First-principles data

- Rh5ZnIn4 (P4/mmm): r2SCAN ρλ product along the least favorable axis 26.3 ×10⁻¹⁶ Ω m²
- Mo₂CoNi (Pmmm): r2SCAN ρλ product along the least favorable axis 11.3 ×10⁻¹⁶ Ω m²
- SnSb₂Te₃ (P-3m1): r2SCAN+rVV10 ρλ product along the least favorable axis 38.5 ×10⁻¹⁶ Ω m²
- AuGaSn₃ (C2/c): r2SCAN ρλ product along the least favorable axis 21.6 ×10⁻¹⁶ Ω m²
- DyZn₃ (Pnma): r2SCAN ρλ product along the least favorable axis 24.3 ×10⁻¹⁶ Ω m²
- YVMnGe₂ (I-4m2): r2SCAN ρλ product along the least favorable axis 24.1 ×10⁻¹⁶ Ω m², spin polarisation of the current -30 %
- La6P5S (C2/m): r2SCAN+rVV10 ρλ product along the least favorable axis 40.8 ×10⁻¹⁶ Ω m²
- Zr₄InSbN₂ (P-6m2): r2SCAN ρλ product along the least favorable axis 43.2 ×10⁻¹⁶ Ω m²